Calculations on Cr3GaMg2S8 (R-3m) with r2SCAN and HSE06 yield a highest polar longitudinal frequency of 417 cm-1.